beta-Ga2O3 (C2/m), Ti on Ga's site next to Zr on Ga's site by PBE0 -> binding energy for (Ti_Ga-Zr_Ga)²⁺ formed from Ti_Ga⁺ + Zr_Ga⁺ (> 0 is attractive) -0.29 eV, binding energy for (Ti_Ga-Zr_Ga)⁺ formed from Ti_Ga⁰ + Zr_Ga⁺ (> 0 is attractive) 0.09 eV
m-ZrO2, substitutional Ga on the Zr site complexed with substitutional Hf on the Zr site by PBE0 (remark: the host may rearrange around Ga_Zr–Hf_Zr(+1); the host may rearrange around Ga_Zr(+1)) -> binding energy for (Ga_Zr-Hf_Zr)⁺ formed from Ga_Zr⁺ + Hf_Zr⁰ (> 0 is attractive) -0.01 eV
GaN, substitutional Be on the Ga site complexed with an interstitial Li atom by HSE -> binding energy for (Be_Ga-Li_i)⁰ formed from Be_Ga⁻ + Li_i⁺ (> 0 is attractive) 0.87 eV